First-principles data

Within PBEsol, CuSbS [Pmn21] is found to have a cell volume of 113.9 Å³ and a number of atoms in the cell of 6.

Within r²SCAN, H5K2Sc [P4/mmm, tetragonal] is found to have a volume of the conventional unit cell (8 atoms) of 156.1 Å³.

Within r2SCAN+rVV10, C6H12N5NaO5 [P-1, triclinic] is found to have a volume of the conventional unit cell of 529.0 Å³ and a number of atoms in the cell of 58.

CdSe (cadmium selenide) [P6_3/mmc, hexagonal] was studied in r²SCAN, where its unit cell volume equals 109.7 Å³ and its number of formula units Z equals 2.

CdHgS4Zn2 [Ama2, orthorhombic] was studied in PET-OMAD-S (machine-learned potential), where its volume of the conventional unit cell equals 702.0 Å³, its number of formula units Z equals 4 and its volume per atom equals 21.94 Å³.

Within r²SCAN, Ga3Gd [Pm-3m, cubic] is found to have a unit cell volume of 77.72 Å³, a number of formula units Z of 1 and a volume per atom of 19.43 Å³.

Within PET-OMAD-S (machine-learned potential), B19 IrW is found to have a cell volume V of 58.89 Å³ and a number of atoms in the cell of 4.

TlAlPAs [I41md] was studied in r²SCAN, where its volume of the conventional unit cell equals 332.9 Å³ and its number of formula units Z equals 4.

Cl8Fe3 [P-3, trigonal] was studied in r2SCAN+U+rVV10, where its unit cell volume equals 291.8 Å³ and its number of atoms in the cell equals 11.

MgS (magnesium sulfide) [P4_2/mnm, tetragonal] was studied in SCAN+rVV10, where its unit-cell volume (Z = 4) equals 185.9 Å³.

Pb2Cd2SnS5 [I4mm] was studied in PBEsol, where its unit-cell volume equals 462.2 Å³, its number of atoms in the cell equals 20 and its volume per atom equals 23.11 Å³.

Within r²SCAN, cadmium silicon phosphide chalcopyrite is found to have a unit cell volume (16 atoms) of 339.9 Å³ and a volume per atom of 21.24 Å³.

Within CHGNet 0.3.0 (machine-learned potential), AlBi4InSe8 [P2/m, monoclinic] is found to have a unit cell volume of 380.5 Å³, a number of formula units Z of 1 and a volume per atom of 27.18 Å³.

Within vdW-DF3-opt1, SnGeSc2S5 [R3m] is found to have a unit cell volume (hexagonal axes, Z = 3) of 583.2 Å³.

Within PBEsol, Al5As2BiSe3 [Pmm2, orthorhombic] is found to have a volume of the unit cell (11 atoms) of 279.7 Å³ and a volume per atom of 25.42 Å³.

PtCu [Pm-3m] was studied in LAK, where its volume of the unit cell (2 atoms) equals 28.16 Å³.